Calculated properties

With r²SCAN, we obtain for La₃Ir₃Ga (space group Cmcm, no. 63) an energy above the convex hull of 40 meV/atom, a cohesive energy per atom of 5.94 eV per atom, a N(E_F) of 0.45 per eV per atom, a Sommerfeld constant without mass enhancement of 7.42 mJ/(mol K²), a calculated density of 11.05 g/cm3 and a formation energy per atom including spin-orbit coupling of -0.779 eV per atom.
With r²SCAN, we obtain for CaFeRuGe₂ (space group I4̄m2, no. 119) an energy above the convex hull of 19 meV/atom, a cohesive energy per atom of 4.60 eV per atom, a N(E_F) of 0.38 per eV per atom, a Sommerfeld constant without mass enhancement of 4.45 mJ/(mol K²) and a calculated density of 6.53 g/cm3.